Task: estimate the PET-OMat-S (machine-learned potential) result for Cd₄Li₂NiPt [#166].
Answer: unit cell volume (hexagonal axes) 405.9 Å³, number of formula units Z 3 and volume per atom 16.91 Å³

Q: What does r²SCAN give for yttrium monoaluminate [#167]?
A: The cell volume (hexagonal axes) is 302.9 Å³ and the number of atoms in the cell is 30.

Task: estimate the HSE result for AlCNb₂ [#8].
Answer: unit cell volume (8 atoms) 114.9 Å³

Q: What does HSE give for HfN₂Nb [#51]?
A: The unit cell volume is 88.06 Å³ and the number of formula units Z is 2.